Simulation summary

Ac2CdH2 [I4/mmm]
functional: DFT-LDA
volume per atom: 22.3 Å³/atom

V6C2N [P-31m]
functional: r2SCAN meta-GGA
volume per atom: 10.6 Å³/atom